Crystal, Symmetry, Functional, Mean separation ⟨d⟩ between bromine and its 2 closest neighbors [Å]
monoclinic Pb2ZnO2Br2, "C2/m, #12", r2SCAN+rVV10, 2.842